Calculated properties

tetragonal MgHg4STe4 (I-4m2, tetragonal) (-0.75% (001) biaxial strain) was studied in r²SCAN, where its strain perpendicular to the (001) plane equals 1.080 %.